Calculated properties

We ran r²SCAN+rVV10 on 2H-MoS2 (space group P63/mmc) and found that its cell volume V is 109.3 Å³ and its number of formula units Z is 2.
When KSbS2 (space group C2/c) is calculated with DFT (LDA), the unit cell volume is 430.0 Å³ and the number of atoms in the cell is 16.
When Ni$_{2}$MgTe$_{3}$ (space group P6$_{3}$22) is calculated with PET-OMat-S (machine-learned potential), the unit cell volume is 253.2 Å³, the number of formula units Z is 2 and the volume per atom is 21.10 Å³.
We ran DFT-r2SCAN on NiYGe$_{3}$ (space group Cmmm) and found that its unit cell volume (20 atoms) is 357.4 Å³.
When Co$_{3}$FeSc$_{2}$ (space group R$\bar{3}$m) is calculated with DFT-PBEsol, the unit cell volume (hexagonal axes, Z = 3) is 236.2 Å³.
We ran DFT-PBEsol on Ti4CrWGa4 (space group P4/m) and found that its unit cell volume is 153.2 Å³, its number of formula units Z is 1 and its volume per atom is 15.32 Å³.
We ran r²SCAN+U on VIBr (space group I41md) and found that its unit cell volume is 726.2 Å³ and its number of atoms in the cell is 24.
When Ni23Pt19 (space group Cmmm) is calculated with DFT-r2SCAN, the conventional cell volume is 1084 Å³ and the number of atoms in the cell is 84.
When GaScY$_{6}$N$_{8}$ (space group C2/m) is calculated with PET-OMat-S (machine-learned potential), the volume of the conventional unit cell is 440.2 Å³ and the number of formula units Z is 2.
When MoVC (space group I-42d) is calculated with DFT (LDA), the conventional cell volume (Z = 8) is 274.7 Å³ and the volume per atom is 11.44 Å³.
We ran DFT-PBE on MoSn2 (space group P6222) and found that its cell volume V (Z = 3) is 179.2 Å³ and its volume per atom is 19.91 Å³.
We ran r²SCAN+rVV10 on MgBe2S3 (space group Cmc21) and found that its cell volume V (Z = 4) is 400.8 Å³ and its volume per atom is 16.70 Å³.
When RbLiTeCl6 (space group P312) is calculated with DFT-PBEsol, the volume of the unit cell (Z = 1) is 274.8 Å³ and the volume per atom is 30.54 Å³.
When Ni4Pt (space group I4/m) is calculated with DFT-r2SCAN, the unit-cell volume (Z = 2) is 116.1 Å³ and the volume per atom is 11.61 Å³.
We ran MACE-MPA-0 (machine-learned potential) on Sc$_{6}$As$_{2}$PSb$_{3}$ (space group C2/m) and found that its unit cell volume (24 atoms) is 542.8 Å³ and its volume per atom is 22.62 Å³.
We ran LAK on WRuNi2 (space group I-4m2) and found that its unit-cell volume is 104.8 Å³ and its number of atoms in the cell is 8.
We ran DFT (LDA) on rock salt SnS and found that its unit-cell volume (Z = 4) is 187.0 Å³ and its volume per atom is 23.38 Å³.
We ran DFT-PBE on Cu$_{2}$V$_{6}$CO (space group P4/mmm) and found that its unit cell volume (10 atoms) is 121.4 Å³.
When SnCu$_{2}$BaSe$_{4}$ (space group I222) is calculated with r²SCAN+rVV10, the cell volume (Z = 2) is 427.2 Å³.
We ran r²SCAN+rVV10 on t-Te and found that its unit cell volume is 102.7 Å³ and its number of atoms in the cell is 3.
We ran DFT-r2SCAN on Ba2Sn (space group Pnma) and found that its unit-cell volume is 532.9 Å³, its number of atoms in the cell is 12 and its volume per atom is 44.41 Å³.
When YAP (AlYO$_{3}$) is calculated with PET-OMat-S (machine-learned potential), the conventional cell volume (Z = 4) is 208.6 Å³.
We ran DFT-PBEsol on Cs2BaHg2S4 (space group C2/m) and found that its volume of the unit cell is 562.7 Å³, its number of formula units Z is 2 and its volume per atom is 31.26 Å³.
When Mg2ICl3 (space group P-3m1) is calculated with r²SCAN+rVV10, the cell volume V (12 atoms) is 311.3 Å³.
When Sn$_{3}$SrBa$_{2}$O$_{9}$ (space group Cmmm) is calculated with rigid-ion Morse (force field), the unit cell volume is 415.4 Å³ and the number of formula units Z is 2.
When InAlSb2 (space group R3m) is calculated with RPBE, the unit cell volume (hexagonal axes) is 410.7 Å³, the number of formula units Z is 3 and the volume per atom is 34.22 Å³.
We ran DFT-r2SCAN on Co4ZnGa11 (space group P2/m) and found that its volume of the conventional unit cell (Z = 1) is 243.7 Å³.
We ran DFT-r2SCAN on IrGd$_{6}$O$_{12}$ (space group R$\bar{3}$) and found that its volume of the conventional unit cell (hexagonal axes) is 801.4 Å³ and its number of atoms in the cell is 57.
When ordered Hf$_{0.5}$Zr$_{0.5}$Cl$_{4}$ (space group P2) is calculated with MACE-MPA-0+D3(BJ) (machine-learned potential), the unit cell volume (10 atoms) is 280.9 Å³.
We ran DFT-HSE06 on BaTe2 (space group I4/mcm) and found that its unit cell volume (12 atoms) is 469.1 Å³.
When SnFe$_{3}$Te$_{2}$ (space group P6$_{3}$/mmc) is calculated with DFT (LDA), the unit cell volume (Z = 2) is 233.2 Å³.
We ran DFT-r2SCAN on Zn$_{4}$Ag$_{2}$Ba$_{3}$ (space group C2/m) and found that its cell volume V (Z = 2) is 517.3 Å³.